Compound & System & Method & Clean-limit coherence length (r2SCAN, with any SOC correction) [nm] & Relative width of the superconducting gap distribution on the Fermi surface in r2SCAN, with any spin-orbit coupling correction [%] & λ⟨ω²⟩ (r2SCAN, with any SOC correction) [meV²] \\
\hline
L12 lanthanum tristannide & spin-orbit: if heavy & Eliashberg theory (on r²SCAN's linear response, with PBEsol's spin-orbit correction) & 85 & 24 & 89 \\